Computed values

Within r2SCAN, Co2 Fe1 Ti1 in P4/mmm, No. 123 is found to have a net magnetic moment of 5.7 μB/formula unit.